First-principles data

formula	space group	system	functional	result
BaO6SrZr2	Amm2, #38	(100)-plane biaxial strain: +1%	HSE06@PBE	calculated minimum vertical band gap 5.515 eV
film of CsCl(110) (Pm-3m) on NaF(100) (Fm-3m)	-	-	r2SCAN+rVV10 with HSE06 band edges	valence-band offset (CsCl minus NaF) 2.11 eV; conduction-band offset (CsCl minus NaF) -0.13 eV